| compound | space group | theory | result |
|---|---|---|---|
| BaPd2Si4 | I4/mmm | r2SCAN | zz component of the Ba electric-field-gradient tensor in its principal axis system -5.91 ×10²¹ V/m²; EFG asymmetry (Ba) 0.00; Ba quadrupolar coupling magnitude 33.7 MHz; highest NQR transition frequency for Ba 16.9 MHz; zz component of the Pd electric-field-gradient tensor in its principal axis system -0.22 ×10²¹ V/m²; EFG asymmetry (Pd) 0.00 |
| mercury tetrathiocyanatocobaltate (HgCo(SCN)$_4$) | I-4 | r2SCAN | zz component of the N electric-field-gradient tensor in its principal axis system -2.95 ×10²¹ V/m²; EFG asymmetry (N) 0.64; N quadrupolar coupling magnitude 1.46 MHz; highest NQR transition frequency for N 1.33 MHz; zz component of the S electric-field-gradient tensor in its principal axis system 19.4 ×10²¹ V/m²; EFG asymmetry (S) 0.74 |
| Ca2MgAu2 | C2/m | r2SCAN | zz component of the Mg electric-field-gradient tensor in its principal axis system 0.43 ×10²¹ V/m²; EFG asymmetry (Mg) 0.32; Mg quadrupolar coupling magnitude 2.06 MHz; highest NQR transition frequency for Mg 0.606 MHz |
| YHfCu$_2$Sn$_2$ | P-3m1 | r2SCAN | zz component of the Cu electric-field-gradient tensor in its principal axis system 1.26 ×10²¹ V/m²; EFG asymmetry (Cu) 0.00; Cu quadrupolar coupling magnitude 6.73 MHz; highest NQR transition frequency for Cu 3.36 MHz; zz component of the Sn electric-field-gradient tensor in its principal axis system 2.72 ×10²¹ V/m²; EFG asymmetry (Sn) 0.00 |
| La$_2$CoNi$_3$As$_4$ | P-4m2 | r2SCAN | zz component of the La electric-field-gradient tensor in its principal axis system -0.62 ×10²¹ V/m²; EFG asymmetry (La) 0.50; La quadrupolar coupling magnitude 3.10 MHz; highest NQR transition frequency for La 0.646 MHz; zz component of the Co electric-field-gradient tensor in its principal axis system -4.96 ×10²¹ V/m²; EFG asymmetry (Co) 0.00 |
| MnInCrO4 | Imma | r²SCAN+U | zz component of the Mn electric-field-gradient tensor in its principal axis system 0.62 ×10²¹ V/m²; EFG asymmetry (Mn) 0.31; Mn quadrupolar coupling magnitude 4.91 MHz; highest NQR transition frequency for Mn 1.45 MHz; zz component of the In electric-field-gradient tensor in its principal axis system -6.41 ×10²¹ V/m²; EFG asymmetry (In) 0.73 |
| La$_2$MgNi$_4$Sb$_3$ | P-4m2 | r2SCAN | zz component of the La electric-field-gradient tensor in its principal axis system 5.40 ×10²¹ V/m²; EFG asymmetry (La) 0.79; La quadrupolar coupling magnitude 26.9 MHz; highest NQR transition frequency for La 5.38 MHz; zz component of the Mg electric-field-gradient tensor in its principal axis system -0.25 ×10²¹ V/m²; EFG asymmetry (Mg) 0.00 |
| ZnTi$_3$N$_2$ | P6$_3$/mmc | r2SCAN | zz component of the Zn electric-field-gradient tensor in its principal axis system -9.10 ×10²¹ V/m²; EFG asymmetry (Zn) 0.00; Zn quadrupolar coupling magnitude 26.8 MHz; highest NQR transition frequency for Zn 8.05 MHz; zz component of the N electric-field-gradient tensor in its principal axis system 0.34 ×10²¹ V/m²; EFG asymmetry (N) 0.00 |
| Sr$_2$CoAuN | P4/mmm | r2SCAN | zz component of the N electric-field-gradient tensor in its principal axis system -2.51 ×10²¹ V/m²; EFG asymmetry (N) 0.00; N quadrupolar coupling magnitude 1.24 MHz; highest NQR transition frequency for N 0.932 MHz |
| Zr$_2$VZnN | P4/mmm | r2SCAN | zz component of the Zr electric-field-gradient tensor in its principal axis system -12.2 ×10²¹ V/m²; EFG asymmetry (Zr) 0.48; Zr quadrupolar coupling magnitude 52.0 MHz; highest NQR transition frequency for Zr 15.0 MHz; zz component of the V electric-field-gradient tensor in its principal axis system -11.8 ×10²¹ V/m²; EFG asymmetry (V) 0.00 |
| Rh$_2$AgGa$_2$ | P4/mbm | r2SCAN | zz component of the Rh electric-field-gradient tensor in its principal axis system -7.70 ×10²¹ V/m²; EFG asymmetry (Rh) 0.11; zz component of the Ag electric-field-gradient tensor in its principal axis system 2.20 ×10²¹ V/m²; EFG asymmetry (Ag) 0.00; zz component of the Ga electric-field-gradient tensor in its principal axis system -4.13 ×10²¹ V/m²; EFG asymmetry (Ga) 0.58 |
| Rb$_2$RaTa$_2$O$_7$ | I4/mmm | r2SCAN | zz component of the Ta electric-field-gradient tensor in its principal axis system -14.1 ×10²¹ V/m²; EFG asymmetry (Ta) 0.00; Ta quadrupolar coupling magnitude 1084 MHz; highest NQR transition frequency for Ta 232 MHz |